First-principles data

- Ba2Sr2Pd [No. 123]: r2SCAN unit cell volume (Z = 1) 243.9 Å³